DFT results

We ran r2SCAN on europium aluminum silicide (EuAl<sub>2</sub>Si<sub>2</sub>) (P-3m1, No. 164) and found that its field gradient Vzz (Eu) is 0.44 ×10²¹ V/m², its field gradient's asymmetry (Eu) is 0.00, its quadrupole coupling size (Eu) is 9.65 MHz, its highest NQR line (Eu) is 2.90 MHz, its field gradient Vzz (Al) is 0.02 ×10²¹ V/m² and its field gradient Vzz (Si) is -0.34 ×10²¹ V/m². We ran r2SCAN on NiSi2 (Cmce) and found that its mean phonon frequency (Ni) is 215 cm-1 and its mean phonon frequency (Si) is 295 cm-1. When negative charge carriers (e⁻) in calcium palladium fluoride (CaPdF<sub>4</sub>) (I4/mcm, No. 140) is calculated with PBEsol on HSE06 bands (remark: The power factor isn't converged with the carriers' mesh of wavevectors; At their thermal speed the carriers would travel less than 0.5 nm between collisions, so transport in bands, which the calculation assumes, doesn't hold), the density of states mass of all valleys at 300 K is 3.7 m_e, the effective density of states at 300 K is 18 ×10¹⁹ per cm³, the modelled Seebeck coefficient at 1e18 per cm3 at 300 K is -600 μV/K, the modelled highest power factor at 300 K is 2.5 μW/(cm K²), the electronic permittivity is 2.60 and the static permittivity is 6.5. We ran PET-OMat-S (machine-learned potential) on magnesium germanide (MgGe<sub>6</sub>) (Cmcm, No. 63) and found that its shear modulus (Hill average) is 17.98 GPa, its Young's modulus (Hill average) is 47.85 GPa, its Poisson's ratio (Hill average) is 0.331, its longitudinal speed of sound in a polycrystal is 3.874 km/s, its transverse speed of sound in a polycrystal is 1.946 km/s and its elastic Debye temperature is 228.5 K. When Mn<sub>2</sub>Pd<sub>6</sub>Au intermetallic (Fmmm, No. 69) is calculated with r2SCAN, the plasma frequency is 5.47 eV, the rms Fermi velocity is 5.78 ×10⁵ m/s, the resistivity times mean free path is 11.0 ×10⁻¹⁶ Ω m², the lowest plasma frequency is 5.26 eV, the highest plasma frequency is 5.65 eV and the resistivity times mean free path along best axis is 10.1 ×10⁻¹⁶ Ω m². When lithium hafnium zirconium nitride (Li<sub>6</sub>HfZr<sub>2</sub>N<sub>6</sub>) (P-31m, No. 162) is calculated with r2SCAN, the nearest neighbours (Li–N) is 2.07 Å, the nearest neighbours (Hf–N) is 2.23 Å and the nearest neighbours (Zr–N) is 2.24 Å. We ran r2SCAN on RbAgPdF5 (Imma) and found that its resistivity times mean free path along worst axis is 656 ×10⁻¹⁶ Ω m² and its spin polarisation of current is -100 %. When lanthanum palladium gallium silicide (LaPdGa<sub>2</sub>Si) (Imm2, No. 44) is calculated with r2SCAN, the elastic constant (C66) is 45.6 GPa. When AuRb<sub>5</sub>O<sub>2</sub>Se (P4/mmm, No. 123) is calculated with r2SCAN+rVV10, the electron effective mass is 1.00 electron masses. We ran PBEsol on Ru<sub>2</sub>Bi<sub>2</sub>O<sub>7</sub> pyrochlore (111) and found that its surface energy is 1.01 J/m². When Na2Cd(SO4)2·4H2O (P21/c) is calculated with r2SCAN, the strongest infrared line is 3463 cm-1, the strongest infrared line's intensity is 2771 km/mol, the total infrared intensity is 19096 km/mol and the highest polar longitudinal frequency is 3515 cm-1. We ran r2SCAN+rVV10 on W<sub>2</sub>SeS<sub>3</sub> (Pm, No. 6) and found that its electron effective mass is 0.61 electron masses. When PuP2S6 (P42/m) is calculated with r2SCAN+rVV10, the elastic constant (C16) is -1.5 GPa. We ran r2SCAN on K2ZnGe2O6 (C222_1, no. 20) and found that its electronic permittivity is 2.81, its ionic permittivity is 6.60, its refractive index is 1.68, its birefringence is 0.032, its reflectance below the gap is 0.064 and its electronic polarisability is 15.2 Å³ per formula unit. Experiment gives MnKPO4 (phase not stated) a density of 3.2 g/cm³ (single crystal, 293 K). We ran r2SCAN+U on MnKPO<sub>4</sub> (P-1, No. 2) and found that its density is 2.99 g/cm³ and its energy above competing phases is -29 meV/atom. We ran dielectric-dependent PBE0 on amorphous GaNbO4 on GaN (remark: a learned potential made the glass) and found that its theoretical insulator gap is 5.633 eV.